DFT results

According to r2SCAN+rVV10, AsSeS₅ [P1] has a unit cell volume (14 atoms) of 393.8 Å³.